Calculated properties

formula, space group, method, field gradient Vzz (Ag) [×10²¹ V/m²], field gradient's asymmetry (Ag), field gradient Vzz (Co) [×10²¹ V/m²], field gradient's asymmetry (Co), quadrupole coupling size (Co) [MHz], highest NQR line (Co) [MHz]
AgCoSe₂, No. 11, r2SCAN, -17.7, 0.04, 3.61, 0.04, 36.6, 7.85